Calculated properties

Crystal  Space group  Method  Magnitude of the largest Mo magnetic moment within atomic spheres [μB]
Na3MoH8  I-42m  HSE06 hybrid DFT  0.38